DFT results

| Compound | Symmetry | System | Method | Remark | Result |
|---|---|---|---|---|---|
| wurtzite GaN | P63mc | Cd on Ga's site next to Li on Ga's site | HSE06 | the host may rearrange around Cd_Ga–Li_Ga(+1) | complex binding energy for ($\mathrm{Cd_{Ga}}$–$\mathrm{Li_{Ga}}$)$^{1+}$ from $\mathrm{Cd_{Ga}}^{0}$ + $\mathrm{Li_{Ga}}^{1+}$ (positive means attraction) 1.12 eV |
| m-hafnium oxide | - | complex of Ba incorporated on the Hf sublattice and Al incorporated on the Hf sublattice | HSE06 | - | complex binding energy for ($\mathrm{Al_{Hf}}$–$\mathrm{Ba_{Hf}}$)$^{3-}$ from $\mathrm{Al_{Hf}}^{1-}$ + $\mathrm{Ba_{Hf}}^{2-}$ (positive means attraction) 0.58 eV |
| 3C-SiC | F-43m | N on C's site next to a vacancy of Si | HSE06 | v_Si(+1) can rearrange into a lower defect; v_Si can rearrange into a lower defect | complex binding energy for p-type limit, E$_{F}$ = E$_{v}$ (positive means attraction) 0.40 eV |
| zinc-blende SiGe | - | complex of a Ge vacancy defect and Sn incorporated on the Ge sublattice, ordered alloy phase | HSE06 | Sn_Ge–v_Ge(-1) can rearrange into a lower defect; Sn_Ge(0) can rearrange into a lower defect; v_Ge(-1) can rearrange into a lower defect | complex binding energy for E$_{F}$ = E$_{v}$ + E$_{g}$/2 (positive means attraction) 0.43 eV |
| InGaZnO4 | P2/m | W on In's site next to a vacancy of Zn, an ordered alloy | PBE0 | W_In(+3) may not be converged | complex binding energy for ($\mathrm{W_{In}}$–$\mathrm{Vac_{Zn}}$)$^{2+}$ from $\mathrm{W_{In}}^{3+}$ + $\mathrm{Vac_{Zn}}^{1-}$ (positive means attraction) 1.65 eV; complex binding energy for ($\mathrm{W_{In}}$–$\mathrm{Vac_{Zn}}$)$^{1+}$ from $\mathrm{W_{In}}^{3+}$ + $\mathrm{Vac_{Zn}}^{2-}$ (positive means attraction) 2.40 eV |
| wurtzite AlN | P63mc | C on N's site next to Ca on Al's site | PBE0 | C_N–Ca_Al(+4) may not be converged | complex binding energy for ($\mathrm{C_{N}}$–$\mathrm{Ca_{Al}}$)$^{4+}$ from $\mathrm{C_{N}}^{3+}$ + $\mathrm{Ca_{Al}}^{1+}$ (positive means attraction) 3.40 eV |
| HZO | Pc | complex of W incorporated on the Hf sublattice and La incorporated on the Hf sublattice, ordered alloy phase | HSE06 | - | complex binding energy for ($\mathrm{La_{Hf}}$–$\mathrm{W_{Hf}}$)$^{2+}$ from $\mathrm{La_{Hf}}^{0}$ + $\mathrm{W_{Hf}}^{2+}$ (positive means attraction) 0.25 eV; complex binding energy for ($\mathrm{La_{Hf}}$–$\mathrm{W_{Hf}}$)$^{1+}$ from $\mathrm{La_{Hf}}^{1-}$ + $\mathrm{W_{Hf}}^{2+}$ (positive means attraction) 0.51 eV; complex binding energy for ($\mathrm{La_{Hf}}$–$\mathrm{W_{Hf}}$)$^{0}$ from $\mathrm{La_{Hf}}^{1-}$ + $\mathrm{W_{Hf}}^{1+}$ (positive means attraction) 0.32 eV; complex binding energy for ($\mathrm{La_{Hf}}$–$\mathrm{W_{Hf}}$)$^{1-}$ from $\mathrm{La_{Hf}}^{1-}$ + $\mathrm{W_{Hf}}^{0}$ (positive means attraction) 0.06 eV; complex binding energy for ($\mathrm{La_{Hf}}$–$\mathrm{W_{Hf}}$)$^{2-}$ from $\mathrm{La_{Hf}}^{1-}$ + $\mathrm{W_{Hf}}^{1-}$ (positive means attraction) 0.00 eV |
| beta-Ga2O3 | C2/m | Ca on Ga's site next to a vacancy of Ga | PBE0 | Ca_Ga–v_Ga(+3) can rearrange into a lower defect; the host may rearrange around Ca_Ga–v_Ga(+3); Ca_Ga–v_Ga can rearrange into a lower defect; v_Ga(+2) can rearrange into a lower defect; the host may rearrange around v_Ga(+2); v_Ga can rearrange into a lower defect | complex binding energy for ($\mathrm{Ca_{Ga}}$–$\mathrm{Vac_{Ga}}$)$^{3+}$ from $\mathrm{Ca_{Ga}}^{1+}$ + $\mathrm{Vac_{Ga}}^{2+}$ (positive means attraction) 1.20 eV |
| rhombohedral lanthanum aluminate | R-3c | complex of a H interstitial and an Al vacancy defect | r2SCAN | the host may rearrange around v_Al–H_i(+1); a level of v_Al–H_i may be missing | complex binding energy for ($\mathrm{Vac_{Al}}$–$\mathrm{H_{i}}$)$^{1+}$ from $\mathrm{Vac_{Al}}^{0}$ + $\mathrm{H_{i}}^{1+}$ (positive means attraction) 1.90 eV |
| wurtzite ZnO | P63mc | Ga on Zn's site next to Si on Zn's site | HSE06 | - | complex binding energy for ($\mathrm{Ga_{Zn}}$–$\mathrm{Si_{Zn}}$)$^{3+}$ from $\mathrm{Ga_{Zn}}^{1+}$ + $\mathrm{Si_{Zn}}^{2+}$ (positive means attraction) -1.10 eV |
| C | Fd-3m | B on C's site next to Si on C's site | HSE06 | - | complex binding energy for p-type limit, E$_{F}$ = E$_{v}$ (positive means attraction) 0.65 eV; complex binding energy for E$_{F}$ = E$_{v}$ + E$_{g}$/2 (positive means attraction) -1.20 eV; complex binding energy for n-type limit, E$_{F}$ = E$_{c}$ (positive means attraction) -1.20 eV; complex binding energy for neutral pair from neutral constituents (positive means attraction) 0.30 eV |
| fluorite calcium fluoride | - | calcium divacancy | HSE06 | the host may rearrange around v_Ca–v_Ca(0); the host may rearrange around v_Ca(0) | complex binding energy for ($\mathrm{Vac_{Ca}}$–$\mathrm{Vac_{Ca}}$)$^{0}$ from $\mathrm{Vac_{Ca}}^{0}$ + $\mathrm{Vac_{Ca}}^{0}$ (positive means attraction) 1.31 eV |
| rutile titanium dioxide | P4$_{2}$/mnm | complex of Mg incorporated on the Ti sublattice and Ga incorporated on the Ti sublattice | r2SCAN | sensitive to the host's soft mode | complex binding energy for ($\mathrm{Ga_{Ti}}$–$\mathrm{Mg_{Ti}}$)$^{3-}$ from $\mathrm{Ga_{Ti}}^{1-}$ + $\mathrm{Mg_{Ti}}^{2-}$ (positive means attraction) 0.04 eV |
| ZrSiO4 | I41/amd | P on Si's site next to a vacancy of Si | HSE06 | P_Si–v_Si can rearrange into a lower defect; the host may rearrange around v_Si(-1); v_Si can rearrange into a lower defect | complex binding energy for ($\mathrm{P_{Si}}$–$\mathrm{Vac_{Si}}$)$^{0}$ from $\mathrm{P_{Si}}^{1+}$ + $\mathrm{Vac_{Si}}^{1-}$ (positive means attraction) 0.09 eV |
| α-alumina | - | complex of Si incorporated on the Al sublattice and Ge incorporated on the Al sublattice | HSE06 | - | complex binding energy for p-type limit, E$_{F}$ = E$_{v}$ (positive means attraction) -0.42 eV; complex binding energy for E$_{F}$ = E$_{v}$ + E$_{g}$/2 (positive means attraction) -0.42 eV; complex binding energy for neutral pair from neutral constituents (positive means attraction) 2.96 eV |
| baddeleyite (zirconia) | - | complex of a F interstitial and Sr incorporated on the Zr sublattice | r2SCAN | Sr_Zr–F_i(-1) can rearrange into a lower defect; the host may rearrange around Sr_Zr–F_i(-1); Sr_Zr–F_i can rearrange into a lower defect; the host may rearrange around Sr_Zr(0); F_i can rearrange into a lower defect | complex binding energy for ($\mathrm{Sr_{Zr}}$–$\mathrm{F_{i}}$)$^{1-}$ from $\mathrm{Sr_{Zr}}^{0}$ + $\mathrm{F_{i}}^{1-}$ (positive means attraction) 2.17 eV |